Computed values

- tetragonal ordered BeTe0.5Se0.5 [#122], electron transport: HSE06 + spin-orbit coupling thermopower S with 1e+18 carriers/cm³ at 900 K -616 uV/K, thermopower S with 1e+19 carriers/cm³ at 900 K -419 uV/K, thermopower S with 1e+20 carriers/cm³ at 900 K -228 uV/K, thermopower S with 1e+21 carriers/cm³ at 900 K -80 uV/K
- monoclinic Sn3Se2S2 [#12], electron transport: r²SCAN + spin-orbit coupling (remark: The undoped crystal's own electrons and holes change the coefficient by 10 μV/K or more up to 10¹⁸ per cm³ at 600 K and up to 10¹⁹ at 900 K, and the second set's often at heavier doping and lower temperature too. Those values hang on the gap, and on giving electrons and holes the same relaxation time. r2SCAN usually makes a gap too narrow. HSE06 gives these bands a gap of 0.94 eV) thermopower S with 1e+18 carriers/cm³ at 900 K -264 uV/K, thermopower S with 1e+19 carriers/cm³ at 900 K -344 uV/K, thermopower S with 1e+20 carriers/cm³ at 900 K -186 uV/K, thermopower S with 1e+21 carriers/cm³ at 900 K -94 uV/K
- orthorhombic SnO [#57], hole carriers: r²SCAN + spin-orbit coupling thermopower S with 1e+18 carriers/cm³ at 900 K 801 uV/K, thermopower S with 1e+19 carriers/cm³ at 900 K 602 uV/K, thermopower S with 1e+20 carriers/cm³ at 900 K 404 uV/K, thermopower S with 1e+21 carriers/cm³ at 900 K 208 uV/K
- Ba5Sb4 [Cmce], electrons: r²SCAN + spin-orbit coupling (remark: The undoped crystal's own electrons and holes change the coefficient by 10 μV/K or more up to 10¹⁹ per cm³ at 600 K and up to 10²⁰ at 900 K, and the second set's often at heavier doping and lower temperature too. Those values, of which some even have their sign reversed, hang on the gap, and on giving electrons and holes the same relaxation time. r2SCAN usually makes a gap too narrow. HSE06 gives these bands a gap of 0.69 eV) thermopower S with 1e+18 carriers/cm³ at 900 K 57 uV/K, thermopower S with 1e+19 carriers/cm³ at 900 K 2 uV/K, thermopower S with 1e+20 carriers/cm³ at 900 K -288 uV/K, thermopower S with 1e+21 carriers/cm³ at 900 K -170 uV/K
- monoclinic BaAl4O7 [#15], hole carriers: r²SCAN + spin-orbit coupling thermopower S with 1e+18 carriers/cm³ at 900 K 728 uV/K, thermopower S with 1e+19 carriers/cm³ at 900 K 530 uV/K, thermopower S with 1e+20 carriers/cm³ at 900 K 330 uV/K, thermopower S with 1e+21 carriers/cm³ at 900 K 119 uV/K
- BaAs2F8 [C2/m], electrons: r²SCAN + spin-orbit coupling thermopower S with 1e+18 carriers/cm³ at 900 K -755 uV/K, thermopower S with 1e+19 carriers/cm³ at 900 K -556 uV/K, thermopower S with 1e+20 carriers/cm³ at 900 K -358 uV/K, thermopower S with 1e+21 carriers/cm³ at 900 K -163 uV/K
- In(TeO3)Cl [P21/c], electrons: r²SCAN + spin-orbit coupling thermopower S with 1e+18 carriers/cm³ at 900 K -746 uV/K, thermopower S with 1e+19 carriers/cm³ at 900 K -548 uV/K, thermopower S with 1e+20 carriers/cm³ at 900 K -351 uV/K, thermopower S with 1e+21 carriers/cm³ at 900 K -165 uV/K
- monoclinic Ca3TeO6 [#14], hole carriers: r²SCAN + spin-orbit coupling thermopower S with 1e+18 carriers/cm³ at 900 K 854 uV/K, thermopower S with 1e+19 carriers/cm³ at 900 K 655 uV/K, thermopower S with 1e+20 carriers/cm³ at 900 K 457 uV/K, thermopower S with 1e+21 carriers/cm³ at 900 K 258 uV/K
- orthorhombic BaSbF5 [#57], hole carriers: r²SCAN + spin-orbit coupling thermopower S with 1e+18 carriers/cm³ at 900 K 758 uV/K, thermopower S with 1e+19 carriers/cm³ at 900 K 559 uV/K, thermopower S with 1e+20 carriers/cm³ at 900 K 362 uV/K, thermopower S with 1e+21 carriers/cm³ at 900 K 174 uV/K
- orthorhombic Cu2ZnGeSe2S2 [#31], electron transport: r²SCAN + spin-orbit coupling (remark: The undoped crystal's own electrons and holes change the coefficient by 10 μV/K or more up to 10¹⁸ per cm³ at 900 K, and the second set's often at heavier doping and lower temperature too. Those values hang on the gap, and on giving electrons and holes the same relaxation time. r2SCAN usually makes a gap too narrow. HSE06 gives these bands a gap of 1.45 eV) thermopower S with 1e+18 carriers/cm³ at 900 K -346 uV/K, thermopower S with 1e+19 carriers/cm³ at 900 K -284 uV/K, thermopower S with 1e+20 carriers/cm³ at 900 K -172 uV/K, thermopower S with 1e+21 carriers/cm³ at 900 K -94 uV/K
- monoclinic PdSeO3 [#11], electron transport: HSE06 + spin-orbit coupling thermopower S with 1e+18 carriers/cm³ at 900 K -766 uV/K, thermopower S with 1e+19 carriers/cm³ at 900 K -568 uV/K, thermopower S with 1e+20 carriers/cm³ at 900 K -372 uV/K, thermopower S with 1e+21 carriers/cm³ at 900 K -191 uV/K
- Ru2TiGe [Fm-3m], holes: HSE06 + spin-orbit coupling thermopower S with 1e+18 carriers/cm³ at 900 K 338 uV/K, thermopower S with 1e+19 carriers/cm³ at 900 K 338 uV/K, thermopower S with 1e+20 carriers/cm³ at 900 K 165 uV/K
- monoclinic BaAg2SnSe2S2 [#5], electron transport: HSE06 + spin-orbit coupling thermopower S with 1e+18 carriers/cm³ at 900 K -487 uV/K, thermopower S with 1e+19 carriers/cm³ at 900 K -294 uV/K, thermopower S with 1e+20 carriers/cm³ at 900 K -130 uV/K, thermopower S with 1e+21 carriers/cm³ at 900 K -67 uV/K
- CsCdBr3 [P63/mmc], holes: HSE06 + spin-orbit coupling thermopower S with 1e+18 carriers/cm³ at 900 K 743 uV/K, thermopower S with 1e+19 carriers/cm³ at 900 K 545 uV/K, thermopower S with 1e+20 carriers/cm³ at 900 K 348 uV/K, thermopower S with 1e+21 carriers/cm³ at 900 K 158 uV/K
- orthorhombic perovskite CaTiO3, electron transport: HSE06 + spin-orbit coupling thermopower S with 1e+18 carriers/cm³ at 900 K -773 uV/K, thermopower S with 1e+19 carriers/cm³ at 900 K -575 uV/K, thermopower S with 1e+20 carriers/cm³ at 900 K -378 uV/K, thermopower S with 1e+21 carriers/cm³ at 900 K -188 uV/K
- monoclinic TlPO3 [#14], hole carriers: HSE06 + spin-orbit coupling thermopower S with 1e+18 carriers/cm³ at 900 K 841 uV/K, thermopower S with 1e+19 carriers/cm³ at 900 K 642 uV/K, thermopower S with 1e+20 carriers/cm³ at 900 K 444 uV/K, thermopower S with 1e+21 carriers/cm³ at 900 K 244 uV/K